Within r2SCAN meta-GGA, orthorhombic MnCs₂S₄ (Iba2, #45) is found to have a cell volume (Z = 4) of 871.1 Å³.

NaYbF3 (Pm-3m) was studied in r2SCAN meta-GGA, where its cell volume equals 79.16 Å³ and its number of formula units Z equals 1.